crystal	symmetry	theory	result
Li2CuP2	P4/mbm	DFT-r2SCAN	unit cell volume (Z = 2) 143.7 Å³; volume per atom 14.37 Å³
WMnFeZn	F-43m	MACE-MPA-0 (machine-learned potential)	unit cell volume 209.2 Å³; number of atoms in the cell 16